Calculated properties

BaLaAgS3 [Cmcm] by HSE → calculated Eg^dir 2.96 eV, calculated energy gap including spin-orbit interaction 2.66 eV
ordered BiTe0.5S2.5 [Cmcm] by HSE → calculated Eg^dir 0.77 eV, calculated energy gap including spin-orbit interaction 0.61 eV, calculated smallest direct gap including spin–orbit coupling (SOC) 0.71 eV